Simulation summary

Crystal; Symmetry; Case; Theory; Remark; Result
Sc3WRu4; R-3m; -; DFT-r2SCAN; -; "imaginary part of the dielectric constant due to interband transitions at 3 eV 23; imaginary part of the dielectric constant due to interband transitions at 5 eV 14"
KTl2InBr6; R-3; -; r2SCAN+rVV10; -; "electric field gradient Vzz at In 0.129 ×10²¹ V/m²; EFG asymmetry (In) 0.00; size of the In NMR quadrupolar coupling CQ 2.42 MHz; In NQR frequency ν_NQR (highest line) 0.403 MHz; electric field gradient Vzz at Br 22.2 ×10²¹ V/m²; EFG asymmetry (Br) 0.17"
Sr2RhF8; C2/m; (20-1) surface, ending in F over F and Sr, from the bulk band edges; DFT-HSE06; -; E_vac − E_VBM 9.64 eV
BaCd4Pt2; P42/mnm; -; DFT-r2SCAN; -; N(EF) with SOC 0.34 per eV per atom
CsGaInO4Rb; I-4; -; DFT-r2SCAN; -; "volumetric mass density 5.186 g/cm^3; average nearest-neighbor distance 2.156 Å; unit-cell parameter a 6.054 Å; cell length c 8.157 Å; mean bond length at the Ga site for 4-fold coordination 1.854 Å; mean bond length at the In site for 4-fold coordination 2.052 Å"
Cu4MnZn; C2/m; -; DFT-r2SCAN; -; "mean Bader effective charge QB of Mn 0.63 e; mean Bader effective charge QB of Cu -0.19 e; mean Bader effective charge QB of Zn 0.14 e"
Ca2O4Pd; Pbam; lanthanum incorporated on the calcium sublattice; r2SCAN with HSE06 band edges; further charges may be stable; "ZPL energy for hole capture by the 0 charge state 1.71 eV; reorganisation energy λ for hole capture by a centre of charge 0 0.67 eV; mean phonon energy ħω for hole capture at q = 0 47 meV; lower bound on the Huang–Rhys factor S for hole capture in charge state 0 14.2; ΔEb (classical, nonradiative hole capture, q = 0) 0.40 eV; luminescence band maximum for radiative capture of a hole by the defect with charge 0 1.04 eV"
ordered Hg0.5Cd0.5Te; P3m1; T/K = 300; r2SCAN+rVV10; -; "frequency below which phonons contribute 50% of κL 26 cm⁻¹; frequency below which phonons contribute 90% of κL 74 cm⁻¹"